First-principles data

silver(I) disulfate [No. 2], free carriers (electrons) by r2SCAN + spin-orbit coupling => maximum S²σ/τ at 300 K 3.0 ×10¹⁰ W/(m K² s), maximum S²σ/τ at 600 K 8.1 ×10¹⁰ W/(m K² s), maximum S²σ/τ at 900 K 15 ×10¹⁰ W/(m K² s)
NTaW [No. 156] by GGA-PBEsol => θ_D^el 358.0 K
Ca2PdPtSn4 [No. 38] by r²SCAN => distance between the nearest platinum and tin atoms 2.77 angstrom, distance between the nearest palladium and tin atoms 2.78 angstrom, distance between the nearest calcium and palladium atoms 3.06 angstrom, distance between the nearest calcium and platinum atoms 3.06 angstrom
Al5Co4Si [No. 12] by r²SCAN => ΔE_f -0.38 eV/atom
GeHgRb2Se4, (001) surface slab, approximately 14 Å thick, indexed in the ordered unit cell, with Te on the outermost Se sites by LDA (remark: doubtful: the cells may differ in a second way, such as a distortion that only some of them made, so their differences needn't come from the stated change) => ionization potential (IP) 4.72 eV
AgInS4Sn [No. 74] by r²SCAN => Fröhlich polaron constant α of conduction electrons 0.478, polaron binding energy for electrons 16 meV, polaronic electron mass 0.18 mₑ, mean longitudinal optical phonon energy 33 meV
Zr3VS3Se5 [P3m1] by rev-vdW-DF2 (remark: doubtful: the average over energy may be far from the value at the Fermi level itself, and can even change the other way) => near-Fermi-level density of states (DOS, window half-width ≈ 0.4 eV) 0.462 states/eV per atom
Fe2Ge2Y(001) [No. 139], terminated by a half-occupied layer of Y over Ge by r²SCAN => surface formation energy 1.63 J/m^2